Simulation summary

Al3PdSc in Pnma / DFT-r2SCAN / absolute value of the nuclear quadrupole coupling constant of palladium 46.3 MHz / highest Pd NQR frequency 13.9 MHz
InNbTaC in P-6m2 / DFT-r2SCAN / electronic DOS at the Fermi energy 0.40 per eV per atom
BaS3 in P-421m, 300 K / r²SCAN+rVV10 / κL 2.2 W/m-K / κL (isotopically pure) 2.2 W/m-K / lattice thermal conductivity at a crystallite size of 100 nm 1.4 W/m-K / lattice thermal diffusivity 1.5 mm²/s / CV per unit volume 1.53 MJ/(m³ K) / mode-heat-capacity-weighted average anharmonic linewidth as a percentage of frequency 3.1
HfTm2N3 in Immm / DFT-r2SCAN / energy width ΔE of the transparent range above the lowest plasmon resonance 0.77 eV / hyperbolic bandwidth 0.00 eV / metric chroma (C*) 67 / L* 55 / a* 61 / CIE b* 29
MoTa2Si6 in C222 / DFT-r2SCAN / Re εr at 633 nm wavelength 24 / ε″(633 nm) 21
ZnTa2Br6 in C2/m / r²SCAN+D3(BJ) / formation enthalpy -1.0 eV/atom
Fm-3m CaSe(100) on Ibam SiSe2(010) / r²SCAN+rVV10 with HSE06 band edges / VBO (CaSe relative to SiSe2) 1.50 eV / CBO (CaSe relative to SiSe2) 1.69 eV
TiMg6O8 in Fm-3m, Al substitutional on Mg, under the most favorable growth conditions for the defect / r²SCAN with HSE06 band edges / energy of defect formation with the Fermi level at the gap centre -0.56 eV
α-GaGeTe, Se substitutional on Te, under the most favorable growth conditions for the defect / r²SCAN+rVV10 with HSE06 band edges / defect formation energy ΔHD,q (q = 0, EF = EV) 0.04 eV / defect formation energy ΔHD,q (q = -2, EF = EV) 2.81 eV
Ga2Ca3N4 in C2/c, N vacancy, Wyckoff site 8f, x = 0.12, y = 0.33, z = 0.02 / r²SCAN with HSE06 band edges (remark: further charges may be stable) / zero-phonon line (ZPL) for hole capture at q = -1 2.39 eV / Franck-Condon shift dFC for capture of a hole by a center of charge -1 0.68 eV / mean phonon energy of the q → q + 1 hole-capture transition with q = -1 44 meV / lower limit of the Huang-Rhys parameter for hole capture at q = -1 15.4 / classical activation energy for non-radiative capture of a hole by the defect with charge -1 1.08 eV / peak emission energy Eem for hole capture at charge -1 (if radiative) 1.71 eV
Ga2GeS in I-42d / DFT-r2SCAN (remark: without LO-TO splitting) / maximum zone-center phonon frequency (no LO-TO splitting) 299 cm^-1
Zn2Pt3Sc3 in P63/mcm / DFT-r2SCAN / wavelength of the dip in reflectivity 460 nm / minimum reflectance of the dip 43 %
cubic antiperovskite Ca3GeO, Tm substitutional on Ca, under the most favorable growth conditions for the defect / r²SCAN with HSE06 band edges (remark: further charges may be stable) / energy of defect formation with the Fermi level at the gap centre 0.40 eV
cubic LaMg(110)/rhombohedral indium monoselenide (0001), fit 2 / r²SCAN+rVV10 / shortest nearest-neighbor distance across the interface 2.46 angstrom / interface dipole barrier -1.85 eV
Co3VHf2 in R-3m / DFT-r2SCAN / mean atoms-in-molecules (AIM) charge on Hf 1.39 e / mean atoms-in-molecules (AIM) charge on V 0.55 e / mean atoms-in-molecules (AIM) charge on Co -1.11 e
C16H16N4O3 in P-1 / r²SCAN+rVV10 / calculated E_gap 2.0 eV
HgCd3Se2S2 in Amm2 / DFT-r2SCAN / calculated E_gap 0.7 eV
tantalum/germanium(111) / r²SCAN with HSE06 band edges / φBn 0.45 eV / φBp 0.20 eV; vs expt.: Ta on Ge: Schottky barrier for electrons = 0.552 eV (n-type, sputtered, no nitrogen)
ThSrAs2 in R-3m / r²SCAN+rVV10 shifted to the HSE06 gap / calculated absorption onset energy minus bandgap 0.43 eV / threshold energy for direct absorption of 10 per micrometer 1.39 eV / α at 589 nm (direct transitions only) 23 per μm / theoretical maximum power conversion efficiency of a 0.5 μm thick solar cell from direct absorption 17.0 %
AgGaAl4S8 in F-43m / DFT-r2SCAN / K0 90 GPa
hexagonal Gd2O3 in P-3m1 / DFT-PBEsol / ε∞ 5.04 / ionic permittivity 17.5 / refractive index 2.24 / birefringence magnitude 0.041 / reflectivity below the band gap 0.147 / electronic part of the polarisability (αel) 9.48 Å³ per formula unit; vs expt.: Gd2O3 (Ia-3): electronic permittivity = 4.4 (square of refractive index), refractive index = 1.96 (single crystal, median index)
CrNi12Sn3 in P4/mmm / PBEsol+DMFT / largest screened d-shell local moment in the paramagnetic phase 2.175 μ_B / maximum short-time (τ = 0) d-shell moment 2.855 μ_B
alpha-quartz SiO2 in P3221, C on O's site next to Ga on Si's site / DFT-r2SCAN (remark: C_O–Ga_Si(+3) can rearrange into a lower defect; C_O–Ga_Si(+3) may not be converged; C_O–Ga_Si(+1) has rearranged away from the named sites; C_O–Ga_Si can rearrange into a lower defect; the host may rearrange around C_O–Ga_Si(+3)) / trap level Et − Ev (+3/+1) 0.82 eV
face-centered cubic actinium(100)/face-centered cubic gold(100) / r²SCAN+rVV10 / ideal work of separation 2.71 J/m² / shortest nearest-neighbor distance across the interface 3.18 angstrom / contact potential difference Φ(Ac) − Φ(Au) -2.61 eV